{"formula": "NaPuMoO₄(SeO₄)", "sg": "I4̄", "xc": "r2SCAN shifted to the HSE06 gap", "computed onset–gap separation (E_onset − E_gap) [eV]": 0.25, "lowest photon energy with direct absorption coefficient α_dir ≥ 10 μm⁻¹ [eV]": 4.03, "direct optical absorption coefficient α at λ = 589 nm [per μm]": 0.00, "η_max of an ideal 0.5 μm thick solar cell (direct transitions only) [%]": 5.9}
{"formula": "fcc Hg", "sg": "Fm-3m", "xc": "DFT-r2SCAN", "volumetric mass density [g cm⁻³]": 12.07, "E_hull (compound itself excluded from the hull) [meV per atom]": 20, "cohesion energy [eV atom⁻¹]": 0.44, "DOS(EF) [per eV per atom]": 0.31, "expt.": "Hg (solid, R-3m): density = 14.19 g/cm³ (solid, below melting point), cohesive energy = 15.45 kcal/mol (heat of sublimation at 0 K)"}
{"formula": "Rb3MgF6", "sg": "I4/m", "xc": "DFT-r2SCAN", "atomic volume [Å³/atom]": 18.5}
{"formula": "WZ aluminum arsenide", "case": "(112̄0) slab, 6.0 Å thick layer", "xc": "DFT-PBEsol", "surface ionization potential [eV]": 5.46, "expt.": "AlAs (F-43m): surface ionisation energy = 6 eV"}
{"formula": "amorphous Al51Mg29Y20 oxynitride with 11% N", "xc": "r2SCAN+rVV10", "remark": "a learned potential made the glass", "minimum thermal conductivity at 300 K (Cahill-Pohl model) [W m⁻¹ K⁻¹]": 1.2, "high-temperature amorphous limit of thermal conductivity (Cahill–Pohl) [W m⁻¹ K⁻¹]": 1.5, "vL [km/s]": 7.01, "shear wave speed [km/s]": 3.78}
{"formula": "SrSe₃", "sg": "Pc", "xc": "DFT-HSE06", "computed Eg (direct) [eV]": 1.31, "computed band gap with SOC [eV]": 1.26}
{"formula": "Sc₄Pd₂PtZn", "sg": "R3̄m", "xc": "DFT-r2SCAN", "computed band gap with SOC [eV]": 0.00}
{"formula": "NbWMoSe₆", "sg": "Cm", "xc": "rev-vdW-DF2", "electronic density of states near the Fermi level (within about 0.2 eV) [states/eV per atom]": 0.417}
{"formula": "melt-quenched amorphous aluminum zirconium hafnium oxide (Zr/(Al+Zr+Hf) = 0.33, Hf/(Al+Zr+Hf) = 0.31)", "xc": "DFT-r2SCAN", "remark": "a learned potential made the glass", "ε(0)": 16.488}
{"formula": "amorphous Sn73W19In8 oxide", "xc": "r2SCAN+rVV10", "remark": "a learned potential made the glass", "harmonic vibrational heat capacity per unit mass at 500 K [J/g·K]": 0.420, "harmonic vibrational heat capacity per unit mass at 600 K [J/g·K]": 0.435}
{"formula": "Ba₂GaSnP", "sg": "P2₁/m", "xc": "r2SCAN with spin–orbit coupling", "remark": "The undoped crystal's own electrons and holes change the coefficient by 10 μV/K or more up to 10¹⁹ per cm³ at 300 K, up to 10²⁰ at 600 K and up to 10²⁰ at 900 K, and the second set's often at heavier doping and lower temperature too. Those values hang on the gap, and on giving electrons and holes the same relaxation time. r2SCAN usually makes a gap too narrow. HSE06 gives these bands a gap of 0.25 eV", "thermoelectric power of the undoped crystal at 300 K [uV/K]": 38, "thermoelectric power of the undoped crystal at 600 K [uV/K]": 35, "thermoelectric power of the undoped crystal at 900 K [uV/K]": 26}
{"formula": "Pt₅Ga", "sg": "P6̄2m", "xc": "r2SCAN+D3(BJ)", "E_f [eV atom⁻¹]": -0.22}
{"formula": "double perovskite barium indium niobate", "xc": "r2SCAN, harmonic", "ω_max (r2SCAN) [cm⁻¹]": 797, "lowest cell-doubling phonon frequency (r2SCAN, negative if imaginary) [cm⁻¹]": 84, "r2SCAN ratio of the top to the bottom of the first phonon gap (1 if gapless)": 1.06, "octahedral tilt mode frequency (r2SCAN, negative if imaginary) [cm⁻¹]": 64.9}
{"formula": "A-type lanthana", "case": "(Y_La + V_La) complex", "xc": "DFT-r2SCAN", "remark": "the host may rearrange around Y_La–v_La(0); the host may rearrange around Y_La–v_La(-1)", "(-1/0) acceptor level above the valence band [eV]": 0.24}
{"formula": "La₅Sn₂P₂", "sg": "Cmce", "xc": "r2SCAN+rVV10", "mean atoms-in-molecules (AIM) charge on La [e]": 1.35, "mean atoms-in-molecules (AIM) charge on Sn [e]": -1.54, "mean atoms-in-molecules (AIM) charge on P [e]": -1.83}
{"formula": "Sn₃SeS₂", "sg": "P3̄m1", "xc": "HSE06 with spin–orbit coupling", "intrinsic Saa(600 K) [uV/K]": -31, "intrinsic Saa(900 K) [uV/K]": -16, "Seebeck tensor component Scc at 900 K without doping [uV/K]": -19}
{"formula": "Ag2Al2Te3S", "sg": "C2", "case": "S vacancy", "xc": "r2SCAN+rVV10 with HSE06 band edges", "full width at half maximum of the emission band at 300 K for hole capture at charge -1 [eV]": 0.25}
{"formula": "anticotunnite magnesium germanide", "case": "-1.6% biaxial strain parallel to (001)", "xc": "DFT-r2SCAN", "electronic density of states near the Fermi level (within about 0.4 eV) [states/eV per atom]": 0.155, "strain energy per atom [meV per atom]": 4.373, "half-trace of the in-plane stress tensor (compression negative) [GPa]": -2.169}
{"formula": "YRu6P4", "sg": "P-6m2", "xc": "DFT-HSE06", "remark": "doubtful: it includes the strain energy of another functional's geometry", "E_f [eV atom⁻¹]": -0.97}
{"formula": "t-CPPD (Ca₂P₂O₇·2H₂O)", "case": "electrons", "xc": "HSE06 with spin–orbit coupling", "largest ratio of power factor to scattering time at 600 K [×10¹⁰ W/(m K² s)]": 8.5, "largest ratio of power factor to scattering time at 900 K [×10¹⁰ W/(m K² s)]": 15}
{"formula": "Mg3BiN", "sg": "Pm-3m", "xc": "DFT-r2SCAN", "minimum magnesium–nitrogen bond distance d_min [Å]": 2.20, "minimum magnesium–bismuth bond distance d_min [Å]": 3.11}
{"formula": "C₂₄H₃₀Cd₂N₂O₁₀", "sg": "P1̄", "xc": "r2SCAN+rVV10", "⟨V_Bader⟩(N) [Å^3]": 11.0, "⟨V_Bader⟩(H) [Å^3]": 5.4, "⟨V_Bader⟩(Cd) [Å^3]": 16.4, "⟨V_Bader⟩(C) [Å^3]": 8.8, "⟨V_Bader⟩(O) [Å^3]": 16.9}
{"formula": "cubic yttria", "sg": "Ia3̄", "case": "(Si_Y + V_Y) complex", "xc": "DFT-r2SCAN", "metastable (-2/-1) double acceptor level above the valence band [eV]": 0.84, "metastable (-3/-2) triple acceptor level above the valence band [eV]": 4.75}
{"formula": "filled skutterudite BaCo₄Sb₁₂", "xc": "DFT-r2SCAN", "μ_Co [μ_B]": 0.63}